Simulation summary

Task: estimate the HISS result for ordered Y2P0.5Sb0.5Bi in P2/m.
Answer: volume of the unit cell (8 atoms) 229.1 Å³ and volume per atom 28.64 Å³

Task: estimate the r2SCAN result for rhenium trichloride in R-3m.
Answer: volume of the conventional unit cell (hexagonal axes, 72 atoms) 1989 Å³

Q: What does HSE06 give for Cu2La2O2SSe in P4mm?
A: The unit-cell volume (Z = 1) is 140.5 Å³.

Q: What does MACE-MPA-0 (machine-learned potential) give for YBCO (YBa2Cu3O7)?
A: The unit cell volume is 179.0 Å³ and the number of formula units Z is 1.